Computed values

GGA-PBEsol gives In7Te10 (R32) a cell volume V (hexagonal axes, Z = 6) of 3609 Å³. r²SCAN+rVV10 predicts that IrInO4 (P21/c) has a unit cell volume of 139.8 Å³ and a number of formula units Z of 2. PBEsol+U predicts that CaSO4 (F-43m) has a volume of the unit cell (Z = 4) of 604.9 Å³. GGA-PBEsol gives Y3SbTe2 (C2/m) a conventional cell volume of 679.9 Å³, a number of formula units Z of 4 and a volume per atom of 28.33 Å³. GGA-PBE predicts that SnBaLi2 (Pmmn) has a volume of the unit cell of 228.4 Å³ and a number of formula units Z of 2. PET-OMat-S (machine-learned potential) predicts that TlAgSe2 (P3m1) has a unit cell volume (Z = 1) of 121.7 Å³. PET-OMAD-S (machine-learned potential) gives Al4AsPS3 (P-6m2) a cell volume V (Z = 1) of 172.0 Å³. rev-vdW-DF2 gives SnTaZrSe6 (P3m1) a volume of the conventional unit cell of 219.2 Å³ and a number of atoms in the cell of 9.